DFT results

[r²SCAN] tetragonal Au1 Ba2 Zn1 (P4/mmm, No. 123): density of states at the Fermi level = 1.10 per eV per atom
[r²SCAN] tetragonal Ba1 Pd1 Rh1 Sn2 (I4̄m2, No. 119): density of states at the Fermi level = 0.63 per eV per atom